{"compound": "Hf2Cd", "space_group": "I4/mmm", "method": "PET-OMAD-S (machine-learned potential)", "formation energy from the elements [eV atom⁻¹]": -0.11}
{"compound": "Hf3GeO8", "space_group": "Cmmm", "method": "DFT (PBEsol)", "formation energy from the elements [eV atom⁻¹]": -2.96}
{"compound": "Ir3Sn", "space_group": "Pm-3m", "method": "DFT (PBE)", "formation energy from the elements [eV atom⁻¹]": 0.07}
{"compound": "BaGaGeH", "space_group": "P3m1", "method": "DFT (PBEsol)", "formation energy from the elements [eV atom⁻¹]": -0.56}
{"compound": "MnPdAs", "space_group": "F-43m", "method": "DFT (PBE)", "formation energy from the elements [eV atom⁻¹]": -0.17}
{"compound": "Na5Li3F8", "space_group": "I4/mmm", "method": "DFT (PBEsol)", "formation energy from the elements [eV atom⁻¹]": -2.77}
{"compound": "ScHf2TiN5", "space_group": "Cm", "method": "r2SCAN meta-GGA", "formation energy from the elements [eV atom⁻¹]": -1.88}
{"compound": "monoclinic lutetia", "space_group": "C2/m", "measured": "Lu2O3 (Ia-3): formation enthalpy = -452.8 kcal/mol (298 K, combustion calorimetry)", "method": "r2SCAN meta-GGA", "formation energy from the elements [eV atom⁻¹]": -3.82}
{"compound": "Sr2FeO3F", "space_group": "P4/mmm", "method": "r²SCAN+U", "formation energy from the elements [eV atom⁻¹]": -2.84}
{"compound": "Cs3Sn3Bi", "space_group": "P6_3", "method": "r²SCAN+rVV10", "formation energy from the elements [eV atom⁻¹]": -0.33}
{"compound": "Ni3CuIn2", "space_group": "P-6m2", "method": "r2SCAN meta-GGA", "formation energy from the elements [eV atom⁻¹]": -0.05}
{"compound": "ScTaP2", "space_group": "P3m1", "method": "PET-MAD-S 1.6 (machine-learned potential)", "formation energy from the elements [eV atom⁻¹]": -1.19}